DFT results

We ran DFT-r2SCAN on chromium(II) selenide (CrSe) (P6_3mc) (remark: another spin order may be lower) and found that its magnetic moment per formula unit is 4.0 μB. When Ca8Mg8NO32As7F8 (C2) is calculated with DFT-r2SCAN, the net magnetic moment is 0.00 μB per formula unit. We ran r²SCAN+rVV10 on Zr2N2ICl (R-3m) and found that its magnetic moment is 0.00 μB per formula unit. We ran r²SCAN+rVV10 on Pb2HgMgAs4 (I-4) and found that its total spin moment per formula unit is 0.00 μB. When Ni3Pd (P4/mmm) is calculated with revPBE, the magnetic moment per formula unit is 2.36 μB. When Co5W (Cmmm) is calculated with OFR2 (remark: another spin order may be lower), the magnetic moment per formula unit is 4.57 μB. When Pd2PtMn (P4/mmm) is calculated with DFT-PBEsol (remark: other calculations of this phase find no net moment), the total magnetic moment per formula unit is 4.14 μB. We ran HSEsol on InPb2CsSe6 (P1) and found that its magnetic moment is 0.00 μB per formula unit. We ran r²SCAN+rVV10 on ZnYPSe (P6_3mc) and found that its net magnetic moment is 0.00 μB per formula unit. When CaBe2Ge2-type Ni2CeAs2 is calculated with DFT-r2SCAN, the total spin moment is 0.00 μB per formula unit. We ran DFT-r2SCAN on Al5GaZr2 (Immm) and found that its net magnetic moment is 0.00 μB per formula unit. We ran DFT-r2SCAN on Al4Zn2Si5O18 (Cccm) and found that its total magnetic moment is 0.00 μB/formula unit. We ran DFT-PBE on tetragonal potassium tetrafluoroaluminate (P4/mbm) and found that its magnetic moment per formula unit is 0.00 μB. When Cs3Mo15Te17 (P63/m) is calculated with r²SCAN+rVV10, the net moment per formula unit is 0.00 μB. We ran r²SCAN+rVV10 on GeSbTe2Se (Cmc2_1) and found that its magnetic moment is 0.00 μB/formula unit. When LaBi2RuO6 (R3) is calculated with DFT-PBE (remark: another spin order may be lower), the total magnetic moment per formula unit is 1.0 μB. When Al2NiDy2Ca2Sr2O11 (C2/m) is calculated with DFT-r2SCAN (remark: 4f moments left out), the magnetic moment is 0.00 μB/formula unit. We ran DFT-HSE06 on Cd3CoS4 (Amm2) (remark: another spin order may be lower) and found that its total spin moment is 3.00 μB per formula unit. We ran DFT-r2SCAN on ScYSrTe4 (P2/m) and found that its magnetic moment per formula unit is 0.00 μB. When SnNiPt2 (I4/mmm) is calculated with DFT-r2SCAN (remark: the magnetic order is undecided), the magnetic moment per formula unit is 0.00 μB. We ran r²SCAN+rVV10 on Ni4Fe3V (Cmmm) and found that its net magnetic moment is 9.66 μB/formula unit. When C4H8Br2CuN2O4 (C2/c) is calculated with r²SCAN+rVV10, the magnetic moment is 0.00 μB/formula unit. When Ca3H9B2As (P2_1) is calculated with DFT-r2SCAN, the magnetic moment per formula unit is 0.00 μB. We ran DFT-r2SCAN on RuBiNa2O6 (R-3) and found that its total magnetic moment per formula unit is 3.0 μB.